{"compound": "NiSiGe", "space_group": "F-43m", "method": "r²SCAN", "electron-phonon coupling constant λ": 0.324, "electrons' mean free path at 300 K [nm]": 11.34}
{"compound": "TaNbWMo", "space_group": "F-43m", "method": "r²SCAN", "electron-phonon coupling constant λ": 0.273, "electrons' mean free path at 300 K [nm]": 15.14}
{"compound": "Be5Cu", "space_group": "F-43m", "system": "cell parameters taken from Be5Pd", "method": "r²SCAN", "electron-phonon coupling constant λ": 0.354, "electrons' mean free path at 300 K [nm]": 15.91}
{"compound": "YRhAuCu", "space_group": "Pmmm", "method": "r²SCAN", "electron-phonon coupling constant λ": 0.082, "electrons' mean free path at 300 K [nm]": 50.60}
{"compound": "ordered LaAl1.5Ga0.5", "space_group": "Pmm2", "method": "GGA-PBEsol", "electron-phonon coupling constant λ": 0.470, "electrons' mean free path at 300 K [nm]": 4.546}
{"compound": "Zr2CN", "space_group": "Pmma", "method": "r²SCAN", "electron-phonon coupling constant λ": 0.985, "electrons' mean free path at 300 K [nm]": 3.426}
{"compound": "Nb2TaMo", "space_group": "C2/m", "method": "r²SCAN", "electron-phonon coupling constant λ": 0.816, "electrons' mean free path at 300 K [nm]": 4.790}
{"compound": "InAuNiSn", "space_group": "P3m1", "system": "-0.75% (11-20) biaxial strain", "method": "GGA-PBEsol", "electron-phonon coupling constant λ": 0.370, "electrons' mean free path at 300 K [nm]": 12.49}